Simulation summary

When monoclinic Bi1 Ge1 Sc4 Te2 (P2/m) is calculated with LDA, the cell volume V is 187.3 Å³ and the number of formula units Z is 1.
We ran r2SCAN on monoclinic Cd2 P1 Pb2 Sb3 (C2) and found that its cell volume is 543.5 Å³ and its number of formula units Z is 2.
We ran r²SCANh on antifluorite K2Se (Fm-3m) and found that its unit cell volume is 452.8 Å³, its number of atoms in the cell is 12 and its volume per atom is 37.73 Å³.
When Pt4ZnCd2Al (Fmm2) is calculated with SevenNet-0 (machine-learned potential), the cell volume (32 atoms) is 521.2 Å³.
We ran HSE06 on Cs2CdSnTeSe3 (Cmc21) and found that its unit cell volume is 1161 Å³ and its number of atoms in the cell is 32.
When tetragonal Rh1 Ru3 Sn8 (P422) is calculated with TM, the cell volume is 230.9 Å³ and the number of atoms in the cell is 12.
When InB2N3 (R-3c) is calculated with rev-vdW-DF2, the unit cell volume (hexagonal axes) is 399.0 Å³ and the number of atoms in the cell is 36.
We ran r2SCAN on Ho(SO4)(OH) (P21/c) and found that its conventional cell volume is 695.7 Å³, its number of atoms in the cell is 64 and its volume per atom is 10.87 Å³.
We ran PBE+D3(BJ) on tetragonal Mg1 Te2 Zn1 (P-4m2) and found that its unit-cell volume is 124.2 Å³ and its number of atoms in the cell is 4.
We ran r2SCAN on tetragonal Cd1 Mg1 P4 Si2 (I-4) and found that its unit-cell volume (16 atoms) is 336.6 Å³ and its volume per atom is 21.04 Å³.
When hexagonal C1 Sc1 Te1 Y1 (P63mc) is calculated with r2SCAN, the volume of the unit cell (Z = 2) is 162.8 Å³.
When monoclinic Hf1 S3 Sn1 (P21/c) is calculated with r²SCAN+rVV10, the unit cell volume (Z = 4) is 455.8 Å³.